Calculated properties

1. FeCo$_{4}$Ni$_{3}$ [R-3m]: r²SCAN volume of the conventional unit cell (hexagonal axes, 24 atoms) 258.5 Å³
2. Hf$_{2}$RuN$_{3}$ [I4/mmm]: HISS volume of the conventional unit cell (Z = 2) 132.3 Å³
3. B4 zinc monoxide: GGA-PBE volume of the conventional unit cell (4 atoms) 49.61 Å³
4. Sn$_{5}$Ge$_{4}$Si [R3m]: GFN1-xTB (tight binding) volume of the conventional unit cell (hexagonal axes) 853.7 Å³, number of formula units Z 3
5. YMgAgPo$_{3}$ [R3m]: r²SCAN volume of the conventional unit cell (hexagonal axes) 635.8 Å³, number of formula units Z 3
6. RbBr$_{2}$Cl [Cm]: GGA-PBEsol (remark: doubtful) volume of the conventional unit cell 322.2 Å³, number of formula units Z 2, volume per atom 40.27 Å³
7. SrGaGeH [P3m1]: GGA-PBE volume of the conventional unit cell (4 atoms) 78.56 Å³, volume per atom 19.64 Å³
8. IrZn$_{2}$ [I4/mmm]: r²SCAN volume of the conventional unit cell (Z = 2) 81.54 Å³